First-principles data

[DFT-PBE] TiTaO4 (space group Pmn2_1): volume of the conventional unit cell (12 atoms) = 137.6 Å³